Calculated properties

Within PBEsol, ZnNbSc<sub>2</sub> [P4/mmm, No. 123] (biaxially strained by -3.6% in the (100) plane, cell otherwise fixed) is found to have a lowest q = 0 optical phonon frequency ν<sub>opt</sub> (minus sign if imaginary) of 121.7 cm^-1.
ZnMoO4 [I41/a] was studied in LDA (remark: doubtful: it relaxed to a cell whose proportions differ from the given one's by over 8%), where its lowest q = 0 optical phonon frequency ν<sub>opt</sub> (minus sign if imaginary) equals -31.61 cm^-1.